Computed values

WSeS (P3̄m1), sulfur vacancy, Wyckoff 2d, x = 1/3, y = 2/3, z = 0.94 by r2SCAN+rVV10 with HSE06 band edges => (0/1-) charge transition level above the VBM 0.96 eV, (0/1-) charge transition level below the CBM 0.22 eV, (1-/2-) charge transition level above the VBM 1.15 eV, (1-/2-) charge transition level below the CBM 0.03 eV
Sr₂Ag₂CoO₂Se₂ (I4/mmm) by PBEsol+DMFT => maximum dynamically screened moment of a d shell in the paramagnetic state 2.701 μB, largest instantaneous d-electron local moment 2.752 μB
R3̄m SrCN₂ (011̄2)/P4₂/mnm SnO₂ (110) stack by r2SCAN+rVV10 => work of separation per unit area 1.53 J m⁻², smallest cross-interface atomic separation 2.18 Å, interfacial dipole energy -2.58 eV
PdPt₂B (Cmcm) by DFT-r2SCAN => mean atoms-in-molecules (AIM) charge on Pd 0.03 e, mean atoms-in-molecules (AIM) charge on Pt -0.23 e, mean atoms-in-molecules (AIM) charge on B 0.43 e
Mg3Cr2O8 (C2221) by r2SCAN+U => second-order elastic constant C44 58.5 GPa, second-order elastic constant C55 79.0 GPa, second-order elastic constant C66 62.9 GPa
Ba₂AuN (R3m) by DFT-PBEsol (remark: doubtful) => mean electronic dielectric constant ε_∞ 12.21, direction-averaged n(0) 3.494
Co₅Pt₄ (I4/mmm) by DFT-r2SCAN => modulus of the Co atomic spin moment with SO coupling 2.13 μB, modulus of the Pt atomic spin moment with SO coupling 0.36 μB, total spin magnetic moment with spin-orbit coupling 11.42 μB per formula unit
MoAl₁₂ (Im3̄), T = 600 K by DFT-r2SCAN => phonon frequency below which 50% of the heat is carried 92 cm-1, phonon frequency below which 90% of the heat is carried 253 cm-1
Zn4InAs3 (R-3m) by DFT-r2SCAN => E_f -0.14 eV per atom
Rb₂LiCmI₆ (Fm3̄m) by r2SCAN+rVV10 => energy above hull (E_hull) 51 meV atom⁻¹, cohesive energy (E_coh) 3.17 eV per atom, density 4.69 g cm⁻³, net magnetisation 0.00 μB per formula unit, formation energy with SOC -1.533 eV per atom
Rb3Y3NpO8 (R-3m) by DFT-r2SCAN => modulus of the Np atomic spin moment with SO coupling 2.45 μB, total spin magnetic moment with spin-orbit coupling 2.86 μB per formula unit
MgV₂O₆ (C2/m), T = 300 K by DFT-r2SCAN => κ_ph ∥ a 2.7 W m⁻¹ K⁻¹, LTC along the b-axis 4.7 W m⁻¹ K⁻¹, c-axis lattice thermal conductivity 3.4 W m⁻¹ K⁻¹
Ba₃Al₂P₄ (C2/c), T = 300 K by r2SCAN+rVV10 => 50% thermal conductivity accumulation frequency at 100 nm grain size 41 cm-1, 90% thermal conductivity accumulation frequency at 100 nm grain size 187 cm-1
Li5AlO4 (Pbca), C on O's site, site 8c at 0.01 0.51 0.75 by DFT-HSE06 (remark: further charges may be stable) => (4+/2+) charge transition level above the VBM 1.91 eV, (4+/2+) charge transition level below the CBM 4.72 eV, (2+/0) charge transition level above the VBM 2.16 eV, (2+/0) charge transition level below the CBM 4.47 eV, (0/1-) charge transition level above the VBM 4.36 eV, (0/1-) charge transition level below the CBM 2.27 eV
SrY₂F₈ (C2/m), valence-band holes by HSE06 + SOC (remark: The holes are so heavy that they may hop rather than move in bands, which the calculation assumes) => maximum power factor divided by relaxation time at 300 K 11 ×10¹⁰ W/(m K² s), maximum power factor divided by relaxation time at 600 K 11 ×10¹⁰ W/(m K² s), maximum power factor divided by relaxation time at 900 K 12 ×10¹⁰ W/(m K² s)
WSBr₄ (P1̄), under 2 GPa pressure by DD-r2SCANH => computed band gap 2.32 eV
BaVO₃ (P6₃/mmc) by DFT-r2SCAN => magnetic moment 0.20 Bohr magnetons per atom
LaCu₃Si₂ (C2/m) by DFT-r2SCAN => magnetic moment 0.00 Bohr magnetons per atom
Cs3Re2OCl10 (I4/mmm) by r2SCAN + SOC => magnetocrystalline anisotropy coefficient 4.67 MJ/m³, MCA energy 6.9 meV per magnetic atom
Ta₃SbSe₆ (P6₃22) by DFT-r2SCAN => magnetic moment 0.00 Bohr magnetons per atom
GaN/In₀.₁₈₇₅Al₀.₁₈₇₅Ga₀.₆₂₅N heterojunction on a (101̄0) GaN substrate by HSE06 + SOC (remark: this method failed a lab check: barrier for holes) => ΔE_v (first layer relative to the second layer) 0.006 eV
CrV₃O₉ (100) surface (C2/c), outermost layer a half layer of Cr, subsurface O by r2SCAN+U => outward relaxation of surface Cr atoms relative to the slab center -0.73 Å
stannite Cu₂MgSnS₄ by HSE06 + SOC => intrinsic Seebeck coefficient at 900 K with DOS scattering -804 μV K⁻¹
Ti₄CrAl₃ (P4/mmm) by DFT-r2SCAN => B_0 124 GPa
Ba2Si2O5(OH)2·H2O (Fdd2) by DFT-r2SCAN => energy above hull (E_hull) 2 meV atom⁻¹, cohesive energy (E_coh) 5.26 eV per atom, density 3.70 g cm⁻³
Li₃LuBr₆ (R3) by DFT (LDA) => computed E_g (direct) 4.472 eV
C₁₈H₁₂Br₂MnN₆ (P1̄) by r2SCAN+rVV10 => atomic volume 11.5 Å^3/atom
Ba2ZnGe2OS6 (P-421m), at 600 K by DFT-r2SCAN => intragrain lattice thermal conductivity along a for a grain size of 100 nm 0.84 W m⁻¹ K⁻¹, intragrain lattice thermal conductivity along b for a grain size of 100 nm 0.84 W m⁻¹ K⁻¹, c-axis κ_ph within one 100 nm crystallite 0.81 W m⁻¹ K⁻¹
post-perovskite MgGeO₃, oxygen interstitial by r2SCAN with HSE06 band edges => zero-phonon line energy E_ZPL for capture of an electron by the defect with charge +1 3.27 eV, relaxation energy for electron capture in charge state +1 1.14 eV, emission peak energy for radiative electron capture in charge state +1 2.13 eV, FWHM at 300 K of the luminescence from electron capture by a centre of charge +1 0.82 eV
La2TiRh4Ge3 (P-4m2) by DFT-r2SCAN => lanthanum electric field gradient (V_zz) 4.55 ×10²¹ V/m², asymmetry parameter η of the La EFG tensor 0.86, abs(C_Q) for La 22.7 MHz, max. NQR freq. (La) 4.47 MHz, titanium electric field gradient (V_zz) 2.36 ×10²¹ V/m², asymmetry parameter η of the Ti EFG tensor 0.00
C₁₀H₈CdN₂O₄S (P4̄2₁m) by r2SCAN+rVV10 => energy separation ΔE to the next valence band 0.00 eV
PtCrSbO₆ (P4₂nm) by r2SCAN+U => E_f -1.57 eV per atom